{"compound": "RbMgVI6", "space_group": "#5", "method": "hybrid DFT (HSE06)", "largest sphere-integrated V moment magnitude [Bohr magnetons]": 1.98}
{"compound": "NiPd", "space_group": "#63", "method": "r2SCAN with spin–orbit coupling", "magnetization due to electron spin [T]": 0.51}
{"compound": "Sc3Ir2In3", "space_group": "#189", "system": "neutral V_Sc center, 24-atom cell, from the pure elements", "method": "SCAN", "remark": "doubtful: it includes the strain energy of another functional's geometry", "formation enthalpy [eV]": 4.3}
{"compound": "SrAgScSe3", "space_group": "#62", "method": "hybrid DFT (HSE06)", "calculated lowest direct bandgap [eV]": 1.70, "calculated Eg (with SOC) [eV]": 1.67}
{"compound": "Pd8Se", "space_group": "#139", "method": "DFT (r2SCAN)", "palladium 4d occupation number per atom": 9.3, "occupied Pd 4d band center relative to the Fermi level [eV]": -2.51, "selenium 4p occupation number per atom": 4.0, "occupied Se 4p band center relative to the Fermi level [eV]": -5.41}
{"compound": "zincblende gallium monoarsenide", "system": "nearest-neighbor B_Ga–N_As pair", "method": "DFT (r2SCAN)", "complex binding energy for B_Ga⁰ + N_As⁰ ⇌ (B_Ga–N_As)⁰ (positive = bound) [eV]": -0.59}
{"compound": "zincblende beryllium monosulfide", "system": "at 300 K", "method": "DFT (r2SCAN)", "lattice thermal conductivity [W m⁻¹ K⁻¹]": 150, "κL (isotopically pure) [W m⁻¹ K⁻¹]": 160, "κph with boundary scattering for 100 nm grains [W m⁻¹ K⁻¹]": 57, "thermal diffusivity due to phonons [mm²/s]": 72, "ρc_v [MJ/(m³ K)]": 2.08, "heat-capacity-weighted anharmonic linewidth-to-frequency ratio in percent": 0.31}
{"compound": "hexagonal gallium mononitride", "system": "nearest-neighbor As_N–Mg_Ga pair", "method": "hybrid DFT (HSE06)", "remark": "As_N–Mg_Ga can rearrange into a lower defect", "metastable charge-state transition level (+/2+) referenced to the VBM [eV]": 0.29, "metastable charge-state transition level (+/2+) under the CBM [eV]": 2.91, "metastable charge-state transition level (0/+) referenced to the VBM [eV]": 0.43, "metastable charge-state transition level (0/+) under the CBM [eV]": 2.76}